DFT results

When orthorhombic Ag$_2$S$_3$ in No. 43 is calculated with r²SCAN, the conventional cell volume (40 atoms) is 944.8 Å³.
We ran PBEsol on tetragonal CaO$_9$Ta$_7$ in No. 123 and found that its conventional cell volume (17 atoms) is 210.3 Å³.
We ran r²SCAN on Sc2TeSe in R-3m and found that its conventional cell volume (hexagonal axes, 12 atoms) is 274.2 Å³ and its volume per atom is 22.85 Å³.
We ran r2SCAN+U on monoclinic Cl$_{12}$Fe$_{12}$HgO$_{13}$ in No. 6 and found that its conventional cell volume is 878.6 Å³ and its number of atoms in the cell is 38.